Calculated properties

wurtzite aluminum nitride (P63mc), B–Be complex (BAl–BeAl) by DFT-HSE06 (remark: the host may rearrange around B_Al–Be_Al(+1)) -> binding energy of the complex for (B_Al-Be_Al) (q = +1) formed from B_Al (q = +1) + Be_Al (q = 0) (positive if bound) 0.22 eV
zinc-blende SiGe, vacancy–vacancy complex (VGe–VGe), ordered alloy by DFT-r2SCAN (remark: v_Ge–v_Ge(-2) can rearrange into a lower defect; a lower state of v_Ge–v_Ge(-2) may be missing; v_Ge(-1) can rearrange into a lower defect) -> binding energy of the complex for (V_Ge-V_Ge) (q = -2) formed from V_Ge (q = -1) + V_Ge (q = -1) (positive if bound) 1.41 eV
diamond cubic silicon, Ga–Na complex (Ga_Si–Na_i) by DFT-r2SCAN -> binding energy of the complex for (Ga_Si-Na_i) (q = 0) formed from Ga_Si (q = -1) + Na_i (q = +1) (positive if bound) 0.61 eV
sinoite (disilicon dinitride oxide), O–O complex (ON–ON) by DFT-r2SCAN (remark: the host may rearrange around O_N–O_N(0)) -> binding energy of the complex for (O_N-O_N) (q = 0) formed from O_N (q = -1) + O_N (q = +1) (positive if bound) 1.95 eV
θ-alumina (C2/m), Si–vacancy complex (SiAl–VAl) by DFT-HSE06 (remark: v_Al(-3) may not be converged) -> binding energy of the complex for (Si_Al-V_Al) (q = -2) formed from Si_Al (q = +1) + V_Al (q = -3) (positive if bound) 1.48 eV
rutile tin dioxide, Al–Ga complex (AlSn–GaSn) by DFT-HSE06 (remark: the host may rearrange around Al_Sn–Ga_Sn(0)) -> binding energy of the complex for neutral defects (positive if bound) 0.47 eV
rhombohedral LaAlO3 (R-3c), N on O's site next to interstitial H by DFT-HSE06 -> binding energy of the complex for neutral defects (positive if bound) 4.96 eV
IGZO (P2/m), Al–F complex (AlGa–FO), ordered alloy by DFT-r2SCAN -> binding energy of the complex for (Al_Ga-F_O) (q = +1) formed from Al_Ga (q = 0) + F_O (q = +1) (positive if bound) 0.06 eV
hafnium oxide (Pca21), Sc–Y complex (ScHf–YHf) by PBE0 (remark: the host may rearrange around Sc_Hf–Y_Hf(0)) -> binding energy of the complex for (Sc_Hf-Y_Hf) (q = 0) formed from Sc_Hf (q = 0) + Y_Hf (q = 0) (positive if bound) 0.60 eV
beta-silicon nitride (P63/m), C–Mg complex (CSi–MgSi) by DFT-HSE06 (remark: the host may rearrange around C_Si–Mg_Si(+1)) -> binding energy of the complex for p-type limit, E_F = E_v (positive if bound) 2.88 eV
beta-gallium oxide (C2/m), N–H complex (N_O–H_i) by DFT-HSE06 -> binding energy of the complex for E_F = E_v + E_g/2 (positive if bound) 1.15 eV, binding energy of the complex for n-type limit, E_F = E_c (positive if bound) 1.53 eV, binding energy of the complex for neutral defects (positive if bound) 3.24 eV
zinc-blende GaP (F-43m), S on P's site next to Te on P's site by DFT-HSE06 (remark: the host may rearrange around S_P–Te_P(0)) -> binding energy of the complex for (S_P-Te_P) (q = 0) formed from S_P (q = +1) + Te_P (q = +1) + 2 e⁻ (positive if bound) 0.83 eV
α-quartz SiO2 (P3221), S on O's site next to interstitial Na by DFT-HSE06 -> binding energy of the complex for E_F = E_v + E_g/2 (positive if bound) -3.03 eV, binding energy of the complex for neutral defects (positive if bound) 0.48 eV
zinc-blende GaAs (F-43m), C on As's site next to Se on As's site by DFT-r2SCAN -> binding energy of the complex for (C_As-Se_As) (q = 0) formed from C_As (q = -1) + Se_As (q = +1) (positive if bound) 0.31 eV
anatase titanium dioxide (I41/amd), F–Mg complex (FO–MgTi) by DFT-HSE06 (remark: the host may rearrange around F_O–Mg_Ti(+1); the host may rearrange around Mg_Ti(+2)) -> binding energy of the complex for Fermi level at the host's own trapped hole's level (positive if bound) 0.06 eV
HZO (Pc), Al–W complex (AlZr–WHf), ordered alloy by DFT-r2SCAN -> binding energy of the complex for (Al_Zr-W_Hf) (q = +2) formed from Al_Zr (q = 0) + W_Hf (q = +2) (positive if bound) 0.41 eV, binding energy of the complex for (Al_Zr-W_Hf) (q = +1) formed from Al_Zr (q = -1) + W_Hf (q = +2) (positive if bound) 0.67 eV, binding energy of the complex for (Al_Zr-W_Hf) (q = 0) formed from Al_Zr (q = -1) + W_Hf (q = +1) (positive if bound) 0.39 eV, binding energy of the complex for (Al_Zr-W_Hf) (q = -1) formed from Al_Zr (q = -1) + W_Hf (q = 0) (positive if bound) 0.06 eV, binding energy of the complex for (Al_Zr-W_Hf) (q = -2) formed from Al_Zr (q = -1) + W_Hf (q = -1) (positive if bound) 0.11 eV, binding energy of the complex for (Al_Zr-W_Hf) (q = -3) formed from Al_Zr (q = -1) + W_Hf (q = -2) (positive if bound) 0.06 eV